Calculated properties

- beta-BeO: r2SCAN with HSE06 band edges (remark: only lower bounds) p type limit above valence band 0.58 eV, n type limit below conduction band 2.07 eV
- Ag2CdSnSeS3 [Cm, no. 8]: r2SCAN+rVV10 with HSE06 band edges p type limit above valence band 0.37 eV, n type limit below conduction band 0.06 eV
- chalcopyrite MgSiAs2: r2SCAN with HSE06 band edges p type limit above valence band 0.02 eV, n type limit below conduction band 0.07 eV
- CdZnTe2 [P-4m2]: r2SCAN+rVV10 with HSE06 band edges p type limit above valence band -0.45 eV, n type limit below conduction band 0.07 eV
- AgScSe2 [P-3m1, no. 164]: r2SCAN with HSE06 band edges p type limit above valence band -0.12 eV, n type limit below conduction band 0.96 eV
- Cd2(SO4)(OH)2 [C2/c, no. 15]: r2SCAN with HSE06 band edges (remark: only lower bounds) p type limit above valence band 1.23 eV, n type limit below conduction band 0.11 eV
- α-ZrI2: r2SCAN+rVV10 with HSE06 band edges p type limit above valence band -0.73 eV, n type limit below conduction band -0.60 eV
- Bi2MgO4 [C2/m]: r2SCAN with HSE06 band edges p type limit above valence band 1.11 eV, n type limit below conduction band 0.54 eV
- Al2S3 [I41/amd, no. 141]: r2SCAN with HSE06 band edges p type limit above valence band 0.61 eV, n type limit below conduction band -0.11 eV